According to r2SCAN+rVV10, C₈H₇BF₄O₂Si (P1̄) has an electron effective mass for density of states calculations of 11 m0, an effective DOS N_c (T = 300 K) of 8.5e+20 per cm³, an energy separation to the next conduction band of 0.28 eV, an effective hole mass of 4.5 m0, a DOS effective mass m*_DOS (holes) of 7.2 m0 and an effective density of states in the valence band at 300 K of 4.8e+20 per cm³.
At the r2SCAN+rVV10 level, Cs2SrU3Se8 (R3m) shows an electron effective mass for density of states calculations of 5.1 m0, an effective DOS N_c (T = 300 K) of 2.9e+20 per cm³, an energy separation to the next conduction band of the same spin of 0.04 eV, an opposite-spin CB edge relative to the overall CB minimum of 1.12 eV, an effective hole mass of 9.7 m0 and a DOS effective mass m*_DOS (holes) of 6.7 m0.
According to r2SCAN+rVV10 with HSE06 band edges, a film of cubic LaPd₃(111) on rhombohedral B₆P(0001) (remark: this method failed a lab check: a barrier's change between two metals on one substrate) has an n-type barrier height of 0.839 eV and a p-type barrier height of 2.36 eV.
At the r2SCAN with HSE06 band edges level, substitutional Fe on the Zr site (Fe_Zr) in orthorhombic perovskite CaZrO₃ shows a double acceptor level (-1/-2) above E_v of 4.15 eV and a double acceptor level (-1/-2) below E_c of 1.49 eV.
According to hybrid DFT (HSE06), RbLuCdTe₃ (Cmcm) has a HSE06 maximum zone-center phonon frequency without the non-analytical term correction of 169 cm-1, a HSE06 differential Raman cross section per unit volume of the most intense peak above 50 cm⁻¹ of 661.7 10⁻⁹ per cm and steradian, a total Raman scattering efficiency above 50 cm⁻¹ (HSE06, LO modes excluded) of 1691.1 10⁻⁹ per cm and steradian, a HSE06 area fraction of the strongest peak in the Raman spectrum of 39 % and a frequency of the highest-intensity Raman-active mode at the HSE06 level of 127 cm-1.
According to DFT (r2SCAN), weberite-type Nd₃NbO₇ (Cmcm) has a hole eff. mass (b direction) of 1.1 m0, a hole effective mass along [100] of 2.4 m0 and a hole effective mass along c of 4.9 m0.
At the DFT (r2SCAN) level, CuMgGe2O6 (C2/c) shows an energy above the ground-state hull of 52 meV atom⁻¹, an E_coh of 4.86 eV per atom and a volumetric mass density of 4.96 g/cm3.
At the DFT (r2SCAN) level, LaFe₅ (P6/mmm) shows an elastic tensor component C11 of 145 GPa, an elastic tensor component C12 of 58.0 GPa, an elastic tensor component C13 of 85.4 GPa, an elastic tensor component C33 of 187 GPa and an elastic tensor component C44 of 58.6 GPa.
According to r2SCAN with HSE06 band edges, an Au-on-Y antisite (Au_Y) in Y₃Au₃Sb₄ (I4̄3d) (in the growth limit that most favours this defect) (remark: further charges may be stable) has an E_form (E_F at midgap) of 1.22 eV.
According to DFT-PBEsol, InAl₂NAs₂ (P3m1) has a lowest optical-branch frequency at the BZ center (negative for an imaginary mode) of 40.45 cm-1.
According to mBEEF, FeMoB2 (Amm2) has a N(E) within ~0.2 eV of E_F of 0.417 states/eV per atom, a mean Fermi speed of 4.084 10⁵ m/s, a spin polarisation near the Fermi level of -12.53 % and a largest single-site spin moment (m_max) of 2.120 μB.
According to hybrid DFT (HSE06), Y₂GaAlC (P4/mmm) has an elastic constant C33 of 188.1 GPa, an elastic constant C44 of 87.46 GPa, a Poisson's ratio (Voigt–Reuss–Hill average) of 0.201, a longitudinal wave velocity of the polycrystalline aggregate of 6.264 km s⁻¹, a polycrystalline transverse sound velocity of 3.832 km s⁻¹ and a Debye characteristic temperature from elastic data of 470.5 K.